Simulation summary

Q: What does DFT (r2SCAN) give for Fe(OH)Cl (space group Cmc21)?
A: The volume of the unit cell (Z = 4) is 209.0 Å³.

Q: What does hybrid DFT (HSE06) give for AlB2-type ScB2?
A: The volume of the unit cell (3 atoms) is 29.91 Å³.

Q: What does HSE06+D3 give for InGaS3 (space group Cmc21)?
A: The volume of the unit cell (20 atoms) is 450.9 Å³ and the volume per atom is 22.55 Å³.

Q: What does DFT (r2SCAN) give for SrLu2O4 (space group Fd-3m, no. 227)?
A: The volume of the unit cell is 893.2 Å³ and the number of atoms in the cell is 56.

Q: What does DFT (r2SCAN) give for antifluorite Mg2Sn (space group Fm-3m)?
A: The volume of the unit cell (Z = 4) is 308.6 Å³.

Task: estimate the MACE-MPA-0 (machine-learned potential) result for Pd3PtAg2S6 (space group P-3m1, no. 164).
Answer: volume of the unit cell (Z = 1) 232.1 Å³

Q: What does DFT (r2SCAN) give for Sr2Au3Sb (space group Fmmm, no. 69)?
A: The volume of the unit cell (48 atoms) is 1291 Å³ and the volume per atom is 26.90 Å³.

Q: What does DFT-PBEsol give for Mg3Y2Lu2Co2 (space group P2/m)?
A: The volume of the unit cell (9 atoms) is 201.6 Å³.

Q: What does SevenNet-l3i5 (machine-learned potential) give for CdCuSi (space group F-43m, no. 216)?
A: The volume of the unit cell is 218.8 Å³, the number of atoms in the cell is 12 and the volume per atom is 18.24 Å³.

Q: What does DFT (r2SCAN) give for SrHSBr (space group P6_3mc, no. 186)?
A: The volume of the unit cell is 226.3 Å³ and the number of atoms in the cell is 8.

Task: estimate the DFT-PBEsol result for FeRh4CuGa2 (space group P4/mmm).
Answer: volume of the unit cell (8 atoms) 104.4 Å³

Task: estimate the r²SCAN+U result for Ba2CrVO6 (space group P63/mmc).
Answer: volume of the unit cell (40 atoms) 502.8 Å³

Task: estimate the DFT (r2SCAN) result for MgRu6As4 (space group P-6m2, no. 187).
Answer: volume of the unit cell 165.0 Å³ and number of formula units Z 1

Task: estimate the HSE06+D3 result for HfSnS4 (space group P3m1, no. 156).
Answer: volume of the unit cell 139.0 Å³ and number of atoms in the cell 6

Q: What does r²SCAN+rVV10 give for C4H10N12O2 (space group Cc, no. 9)?
A: The volume of the unit cell is 1004 Å³, the number of formula units Z is 4 and the volume per atom is 8.960 Å³.

Q: What does DFT-PBEsol give for SrCu2Sb2 (space group P4/nmm, no. 129)?
A: The volume of the unit cell is 217.1 Å³, the number of formula units Z is 2 and the volume per atom is 21.71 Å³.

Q: What does rev-vdW-DF2 give for CrMn2I6 (space group C2/m, no. 12)?
A: The volume of the unit cell (Z = 2) is 588.5 Å³.

Task: estimate the SevenNet-l3i5 (machine-learned potential) result for BaLuAuTe3 (space group Cmcm).
Answer: volume of the unit cell 780.3 Å³ and number of atoms in the cell 24

Q: What does DFT-PBEsol give for HfAu2 (space group I4/mmm, no. 139)?
A: The volume of the unit cell is 107.2 Å³ and the number of atoms in the cell is 6.

Q: What does DFT-PBEsol give for GdNi5 (space group P6/mmm, no. 191)?
A: The volume of the unit cell is 78.64 Å³, the number of formula units Z is 1 and the volume per atom is 13.11 Å³.

Q: What does HISS give for CoNi3Ag2Al6 (space group I4mm)?
A: The volume of the unit cell (24 atoms) is 313.8 Å³.

Task: estimate the GFN1-xTB (tight binding) result for SnBi2Te4 (space group Cmme, no. 67).
Answer: volume of the unit cell (Z = 4) 850.6 Å³ and volume per atom 30.38 Å³

Task: estimate the BEEF-vdW result for ferruccite (NaBF4) (space group Cmcm, no. 63).
Answer: volume of the unit cell (24 atoms) 305.8 Å³

Task: estimate the hybrid DFT (HSE06) result for Pb3HfO8 (space group C2/m, no. 12).
Answer: volume of the unit cell 324.0 Å³ and number of atoms in the cell 24